Calculated properties

Formula	Space group	Theory	Remark	B/G	Longitudinal wave speed c_L [km/s]	v_t [km/s]	Average sound speed v_avg [km/s]	Debye characteristic temperature [K]	κ_min [W m⁻¹ K⁻¹]
SbO(PO₄)	C2/c, no. 15	r2SCAN meta-GGA	-	1.94	6.20	3.43	3.82	490	1.4
Sr₅O(AsO₄)₃	P6₃/m, no. 176	r2SCAN meta-GGA	-	2.19	5.18	2.76	3.09	369	0.96
YMn₂Al₂C	P4/mmm, no. 123	r2SCAN meta-GGA	metallic, and in good metals electrons carry most of the heat	1.37	6.51	3.96	4.38	526	1.3
Y₄SnGeN₂	P-6m2, no. 187	r2SCAN meta-GGA	metallic, and in good metals electrons carry most of the heat	1.67	5.61	3.24	3.59	394	0.91
Mn₃TiO₈	R-3m, no. 166	r2SCAN+U+rVV10	-	1.48	5.88	3.51	3.88	525	1.5
BaSr₇Ti₈O₂₄	Pm-3m, no. 221	r2SCAN meta-GGA	-	1.56	8.16	4.79	5.31	690	1.9
Sc₅Ir₄Pd	P4/mmm, no. 123	r2SCAN meta-GGA	metallic, and in good metals electrons carry most of the heat	2.23	4.90	2.60	2.90	337	0.86
Nb₈Sn	I4/mmm, no. 139	r2SCAN meta-GGA	metallic, and in good metals electrons carry most of the heat	5.17	4.93	1.94	2.19	247	0.70
Y₆Sn₂SbSe₃	C2/m, no. 12	r2SCAN+rVV10	metallic, and in good metals electrons carry most of the heat	1.62	4.59	2.67	2.96	294	0.61
LaRuAl₁₁	C2/m, no. 12	r2SCAN meta-GGA	metallic, and in good metals electrons carry most of the heat	1.84	6.45	3.62	4.03	466	1.1
TiAl₈	I4/mmm, no. 139	r2SCAN meta-GGA	metallic, and in good metals electrons carry most of the heat	4.31	6.48	2.73	3.08	365	1.0
BiHfSe	P3m1, no. 156	r2SCAN+rVV10	metallic, and in good metals electrons carry most of the heat	1.65	2.51	1.45	1.61	160	0.34
Sr₃LaAs₃	P2₁3, no. 198	r2SCAN+rVV10	-	1.60	4.06	2.37	2.63	253	0.51
Sr₂PdZrO₆	P2₁/c, no. 14	r2SCAN meta-GGA	-	2.05	6.82	3.71	4.13	524	1.4
La₂YAg₂	P4/mbm, no. 127	r2SCAN meta-GGA	metallic, and in good metals electrons carry most of the heat	4.18	3.19	1.36	1.54	149	0.35
Zr₆AlTe₂	P-62m, no. 189	r2SCAN meta-GGA	metallic, and in good metals electrons carry most of the heat	2.31	5.08	2.66	2.98	316	0.74
Ca₂MgN	R-3m, no. 166	r2SCAN meta-GGA	metallic, and in good metals electrons carry most of the heat	2.04	5.42	2.95	3.29	340	0.76
SrCr₆Ge₆	Amm2, no. 38	r2SCAN meta-GGA	metallic, and in good metals electrons carry most of the heat	1.15	5.19	3.29	3.62	423	1.0
ScZr₂As	Cmcm, no. 63	r2SCAN meta-GGA	metallic, and in good metals electrons carry most of the heat	1.83	5.37	3.02	3.36	362	0.83
Ba₈As₄OF₂	I4/mmm, no. 139	r2SCAN+rVV10	-	3.64	3.42	1.53	1.73	164	0.37
Sr₂AgIrO₆	P-1, no. 2	r2SCAN meta-GGA	-	3.64	4.44	1.99	2.25	279	0.82
Nb₃Cr₃N	Fd-3m, no. 227	r2SCAN meta-GGA	metallic, and in good metals electrons carry most of the heat	1.81	6.86	3.87	4.31	539	1.4
Y₃Rh₂Si₃	Cmcm, no. 63	r2SCAN meta-GGA	metallic, and in good metals electrons carry most of the heat	1.68	5.85	3.38	3.75	417	0.98
Zn₅SeS₄	I-4m2, no. 119	r2SCAN meta-GGA	-	2.20	5.26	2.80	3.13	342	0.82
Ti₈AgZn₃	P4/mmm, no. 123	r2SCAN meta-GGA	metallic, and in good metals electrons carry most of the heat	2.13	5.83	3.13	3.50	410	1.0
La₄AsTe₂S	P2/m, no. 10	r2SCAN+rVV10	metallic, and in good metals electrons carry most of the heat	1.84	4.33	2.43	2.70	258	0.52
La4MgAg3	Pmmm	r2SCAN meta-GGA	metallic, and in good metals electrons carry most of the heat	2.83	3.29	1.61	1.81	176	0.39
ScAuGe	F-43m, no. 216	r2SCAN meta-GGA	-	2.36	4.43	2.30	2.58	282	0.68
MgNi₄Al₃	P4/mmm, no. 123	r2SCAN meta-GGA	metallic, and in good metals electrons carry most of the heat	2.01	6.42	3.51	3.92	505	1.4
EuVO4	I41/a	r2SCAN meta-GGA	-	2.36	6.01	3.13	3.50	451	1.3
CoPt3	P4/mmm	r2SCAN meta-GGA	metallic, and in good metals electrons carry most of the heat	2.61	4.52	2.28	2.55	313	0.86
HfRuSn	P-62m, no. 189	r2SCAN meta-GGA	metallic, and in good metals electrons carry most of the heat	2.76	4.61	2.28	2.56	288	0.73